Computed values

Crystal, Symmetry, Functional, Remark, Formation enthalpy [eV/atom]
Ba2Au3Sn5, C2/c, r2SCAN meta-GGA, -, -0.60
silver indium selenide (AgIn2Se4), "I-4, tetragonal", r2SCAN+rVV10, -, -0.43
tantalum palladium silicide (TaPdSi), "Pnma, orthorhombic", PET-OMAD-S (machine-learned potential), -, -0.69
intermetallic TmMg3Au2, "P-62m, hexagonal", r2SCAN meta-GGA, -, -0.65
Cs4OAt2, I4/mmm, r2SCAN+rVV10, -, -1.45
Na3LaCl6, R-3, r2SCAN meta-GGA, -, -2.33
Co4Ga, I4/m, DFT (PBEsol), -, -0.09
Cu2NiSiSe2Te2, C2, HSE06 hybrid DFT, doubtful: it includes the strain energy of another functional's geometry, -0.21
Sr2InBi5, I4/mmm, PET-OMat-S (machine-learned potential), -, -0.42
intermetallic Nb3Fe8Al, "P3m1, trigonal", r2SCAN meta-GGA, -, -0.07
SiTe3, "Pna2_1, orthorhombic", r2SCAN meta-GGA, -, -0.07
CdP2, Pna21, vdW-DF-C09, -, -0.06